First-principles data

[PBE+D3(BJ)] HfSSe (space group No. 160): unit cell volume (hexagonal axes) = 205.3 Å³, number of formula units Z = 3, volume per atom = 22.81 Å³
[AM05] LaAgGa2 (space group No. 166): unit cell volume (hexagonal axes, 12 atoms) = 260.9 Å³
[PET-OMat-S (machine-learned potential)] ZrTiAu (space group No. 107): unit cell volume (6 atoms) = 115.2 Å³
[MACE-MPA-0 (machine-learned potential)] V3GeN2 (space group P63/mmc): unit cell volume = 123.9 Å³, number of atoms in the cell = 12
[DFT (r2SCAN)] NaPt2IO8 (space group No. 12): unit cell volume = 308.2 Å³, number of formula units Z = 2
[DFT (PBE)] CdMgTe2 (space group No. 156): unit cell volume = 141.5 Å³, number of formula units Z = 1
[SevenNet-0 (machine-learned potential)] Nb2TiN3 (space group No. 139): unit cell volume = 129.3 Å³, number of atoms in the cell = 12
[SevenNet-0 (machine-learned potential)] YAlN2 (space group No. 156): unit cell volume = 175.7 Å³, number of formula units Z = 3